Simulation summary

Ca-Lu compound CaLu3 (P-6m2) | PET-OMAD-S (machine-learned potential) | unit cell volume: 117.4 Å³ | number of formula units Z: 1
La4Y2O9 (C2/m) | r2SCANh | unit cell volume: 475.8 Å³ | number of atoms in the cell: 30